DFT results

Crystal, Functional, Remark, Static dielectric constant
"a-Si–Y–Al–O (24.3 at.% Si, 7.7 at.% Y, 3.2 at.% Al and 64.9 at.% O)", DFT-r2SCAN, a learned potential made the glass, 6.993